DFT results

Crystal	Space group	Method	Formation energy per atom [eV/atom]
Zr4Ti2Ga3C3	C2/c	r2SCAN meta-GGA	-0.83